Computed values

formula & symmetry & system & method & remark & result & observed \\
\hline
hcp Zn & P63/mmc & +1.5% biaxial strain in the (11-20) plane & PBEsol & doubtful & length of lattice vector c 4.970 Å; longest Zn–X distance (X = first-shell neighbor) 2.916 Å & unstrained Zn (hcp, P63/mmc): a = 2.66, c = 4.96 Å \\
BeZn2S3 & P3m1, #156 & +3% biaxial strain parallel to (10-10) & PBEsol & - & length of lattice vector c 9.300 Å; calculated density 3.588 g/cc; average nearest-neighbor distance 2.225 Å; d_min(Zn–first shell) 2.305 Å; longest Zn–X distance (X = first-shell neighbor) 2.359 Å; lattice strain perpendicular to the (10-10) planes -2.237 % & - \\